C12H16CaN12O16Rb2 [C2/m, no. 12] | r2SCAN+rVV10 | cell volume V: 1187 Å³ | number of formula units Z: 2